{"formula": "tetragonal LaC2", "case": "-1.2% biaxial strain in the (001) plane", "xc": "DFT (r2SCAN)", "resistivity times mean free path, ρλ (in the basal plane) [10⁻¹⁶ Ω m²]": 14.43, "resistivity times mean free path, ρλ (along c) [10⁻¹⁶ Ω m²]": 9.927, "energy relative to the unstrained cell [meV/atom]": 3.518, "mean in-plane stress, positive in tension [GPa]": -2.794}
{"formula": "fluorite-type CoSi2", "sg": "Fm-3m, no. 225", "case": "-3% uniaxial strain along [001], other dimensions held", "xc": "DFT (PBEsol)", "resistivity times mean free path, ρλ (in the basal plane) [10⁻¹⁶ Ω m²]": 8.819, "resistivity times mean free path, ρλ (along c) [10⁻¹⁶ Ω m²]": 9.432, "energy relative to the unstrained cell [meV/atom]": 10.06, "uniaxial stress, positive in tension [GPa]": -8.928}
{"formula": "rocksalt TiN", "sg": "Fm-3m, no. 225", "case": "+2.4% uniaxial strain along [001]", "xc": "DFT (PBE)", "resistivity times mean free path, ρλ (in the basal plane) [10⁻¹⁶ Ω m²]": 6.025, "resistivity times mean free path, ρλ (along c) [10⁻¹⁶ Ω m²]": 6.206, "energy relative to the unstrained cell [meV/atom]": 8.787, "uniaxial stress, positive in tension [GPa]": 11.51}
{"formula": "TaMo", "sg": "P4/nmm", "case": "on the lattice of WMo", "xc": "DFT (PBEsol)", "resistivity times mean free path, ρλ (in the basal plane) [10⁻¹⁶ Ω m²]": 6.572, "resistivity times mean free path, ρλ (along c) [10⁻¹⁶ Ω m²]": 7.298}
{"formula": "WTaC2", "sg": "P3m1, no. 156", "xc": "DFT (PBEsol)", "resistivity times mean free path, ρλ (in the basal plane) [10⁻¹⁶ Ω m²]": 17.46, "resistivity times mean free path, ρλ (along c) [10⁻¹⁶ Ω m²]": 6.367}
{"formula": "fcc La", "sg": "Fm-3m", "case": "-2% biaxial strain in the (001) plane", "xc": "DFT (PBEsol)", "resistivity times mean free path, ρλ (in the basal plane) [10⁻¹⁶ Ω m²]": 6.748, "resistivity times mean free path, ρλ (along c) [10⁻¹⁶ Ω m²]": 6.487, "energy relative to the unstrained cell [meV/atom]": 5.074, "mean in-plane stress, positive in tension [GPa]": -1.287}
{"formula": "hcp Cd", "xc": "PW91", "resistivity times mean free path, ρλ (in the basal plane) [10⁻¹⁶ Ω m²]": 10.70, "resistivity times mean free path, ρλ (along c) [10⁻¹⁶ Ω m²]": 10.02}
{"formula": "fluorite-type LuH2", "sg": "Fm-3m, no. 225", "case": "+2.25% biaxial strain in the (001) plane, other dimensions held", "xc": "DFT (r2SCAN)", "resistivity times mean free path, ρλ (in the basal plane) [10⁻¹⁶ Ω m²]": 14.23, "resistivity times mean free path, ρλ (along c) [10⁻¹⁶ Ω m²]": 14.62, "energy relative to the unstrained cell [meV/atom]": 7.154, "mean in-plane stress, positive in tension [GPa]": 4.653}
{"formula": "TiAl3", "sg": "I4/mmm", "case": "on the lattice of VAl3", "xc": "DFT (PBEsol)", "resistivity times mean free path, ρλ (in the basal plane) [10⁻¹⁶ Ω m²]": 13.38, "resistivity times mean free path, ρλ (along c) [10⁻¹⁶ Ω m²]": 14.17}
{"formula": "rocksalt TiC", "sg": "Fm-3m, no. 225", "case": "-0.5% uniaxial strain along [111]", "xc": "DFT (PBE)", "resistivity times mean free path, ρλ (in the basal plane) [10⁻¹⁶ Ω m²]": 24.35, "resistivity times mean free path, ρλ (along c) [10⁻¹⁶ Ω m²]": 21.82, "energy relative to the unstrained cell [meV/atom]": 0.342, "uniaxial stress, positive in tension [GPa]": -2.001}
{"formula": "Mo2SbP", "sg": "P-6m2, no. 187", "case": "on the lattice of Mo2AsP", "xc": "DFT (r2SCAN)", "resistivity times mean free path, ρλ (in the basal plane) [10⁻¹⁶ Ω m²]": 12.63, "resistivity times mean free path, ρλ (along c) [10⁻¹⁶ Ω m²]": 7.877}
{"formula": "α-Al", "case": "+0.8% biaxial strain in the (111) plane", "xc": "DFT (PBE)", "resistivity times mean free path, ρλ (in the basal plane) [10⁻¹⁶ Ω m²]": 4.960, "resistivity times mean free path, ρλ (along c) [10⁻¹⁶ Ω m²]": 5.042}
{"formula": "Ta2VN3", "sg": "P-62m, no. 189", "xc": "DFT (r2SCAN)", "resistivity times mean free path, ρλ (in the basal plane) [10⁻¹⁶ Ω m²]": 29.29, "resistivity times mean free path, ρλ (along c) [10⁻¹⁶ Ω m²]": 29.06, "Poisson's ratio (Hill average)": 0.254, "longitudinal speed of sound in a polycrystal [km/s]": 7.051, "transverse speed of sound in a polycrystal [km/s]": 4.047, "elastic Debye temperature [K]": 605.4}
{"formula": "hcp Ca", "sg": "P63/mmc, no. 194", "case": "started as hcp", "xc": "DFT (PBE)", "resistivity times mean free path, ρλ (in the basal plane) [10⁻¹⁶ Ω m²]": 26.51, "resistivity times mean free path, ρλ (along c) [10⁻¹⁶ Ω m²]": 16.04}
{"formula": "hexagonal close-packed Tc", "xc": "DFT (r2SCAN)", "resistivity times mean free path, ρλ (in the basal plane) [10⁻¹⁶ Ω m²]": 5.623, "resistivity times mean free path, ρλ (along c) [10⁻¹⁶ Ω m²]": 3.868}
{"formula": "Rb", "sg": "Im-3m", "case": "-1.6% biaxial strain in the (001) plane", "xc": "DFT (r2SCAN)", "resistivity times mean free path, ρλ (in the basal plane) [10⁻¹⁶ Ω m²]": 26.66, "resistivity times mean free path, ρλ (along c) [10⁻¹⁶ Ω m²]": 26.77}